First-principles data

- I-42d AgGaSe2(101) on Fm-3m PbTe(110): r2SCAN+rVV10 ideal work of separation (W_sep) 0.576 J/m², shortest nearest-neighbour distance across the interface 2.73 Å, dipole-induced potential shift at the interface 0.573 eV
- R-3c lanthanum aluminate (11-20)/Fd-3m silicon(110) junction, fit 2: r2SCAN+rVV10 ideal work of separation (W_sep) 2.09 J/m², shortest nearest-neighbour distance across the interface 1.75 Å, dipole-induced potential shift at the interface -2.58 eV
- R-3m SrZrN2(10-14)/Fm-3m germanium telluride (110) junction: r2SCAN+rVV10 ideal work of separation (W_sep) 0.93 J/m², shortest nearest-neighbour distance across the interface 1.81 Å, dipole-induced potential shift at the interface -2.07 eV
- P6_3/mmc AuSn(10-11)/Cmcm CaAg(010) junction: r2SCAN+rVV10 ideal work of separation (W_sep) 2.00 J/m², shortest nearest-neighbour distance across the interface 2.69 Å
- Pnma chrome carbide (001)/Pm-3m MgAg(110) junction: r2SCAN+rVV10 ideal work of separation (W_sep) 2.89 J/m², shortest nearest-neighbour distance across the interface 2.47 Å, ΔΦ (Cr3C2 relative to MgAg) 0.624 eV
- Fm-3m copper(110)/P-62m tantalum nitride (10-11) junction: r2SCAN+rVV10 ideal work of separation (W_sep) 2.69 J/m², shortest nearest-neighbour distance across the interface 1.87 Å, ΔΦ (Cu relative to TaN) 0.385 eV
- Fm-3m niobium carbide (100)/Pnnm Ti2Se(100) junction: r2SCAN+rVV10 ideal work of separation (W_sep) 2.51 J/m², shortest nearest-neighbour distance across the interface 2.00 Å, ΔΦ (NbC relative to Ti2Se) -0.208 eV
- Immm V3B4(110)/Fm-3m platinum(110) junction: r2SCAN+rVV10 ideal work of separation (W_sep) 4.68 J/m², shortest nearest-neighbour distance across the interface 1.99 Å, ΔΦ (V3B4 relative to Pt) -0.61 eV
- I4/mcm diiron boride (001)/Fm-3m rubidium iodide (100) junction: r2SCAN+rVV10 (remark: this method failed a lab check: work of separation) ideal work of separation (W_sep) 0.31 J/m²
- Fm-3m barium oxide (100)/P2_1/c lanthanum tantalate (100) junction: r2SCAN+rVV10 ideal work of separation (W_sep) 1.21 J/m², shortest nearest-neighbour distance across the interface 2.31 Å, dipole-induced potential shift at the interface -1.64 eV
- Fm-3m zirconia(111)/I-42d zinc tin antimonide (101) junction: r2SCAN+rVV10 ideal work of separation (W_sep) 0.42 J/m², shortest nearest-neighbour distance across the interface 2.06 Å, dipole-induced potential shift at the interface -0.61 eV
- Al(111) on B-ended NbB2(0001) (aluminium diboride structure): r2SCAN+rVV10 separation work 2.67 J/m², work of adhesion Wad (at most 2γ_metal) 2.06 J/m², contact angle (CA) 0 degrees, vertical distance across the interface 2.02 Å
- Fm-3m zirconium carbide (100)/Pmmn copper monotelluride (001) junction: r2SCAN+rVV10 ideal work of separation (W_sep) 0.500 J/m², shortest nearest-neighbour distance across the interface 3.24 Å, ΔΦ (ZrC relative to CuTe) -0.598 eV
- Pnma PtSi(101) on C2/c VS4(11-1): r2SCAN+rVV10 (remark: this method failed a lab check: work of separation) ideal work of separation (W_sep) 0.66 J/m²
- P6_3/mmc nickel antimonide (0001)/I4_1/amd scandium vanadate (101) junction: r2SCAN+rVV10 (remark: this method failed a lab check: work of separation) ideal work of separation (W_sep) 1.46 J/m²
- I4/mmm K2MgH4(001)/P4/nmm calcium hydride iodide (001) junction: r2SCAN+rVV10 ideal work of separation (W_sep) 0.18 J/m², shortest nearest-neighbour distance across the interface 3.84 Å, dipole-induced potential shift at the interface -0.03 eV